Computed values

Ni₂YbGe₂ (No. 139) by r2SCAN -> net magnetic moment 0.00 μB per formula unit